Calculated properties

1. Ag3PS4 (Pmn21): SevenNet-0 (machine-learned potential) unit cell volume (16 atoms) 355.9 Å³, volume per atom 22.24 Å³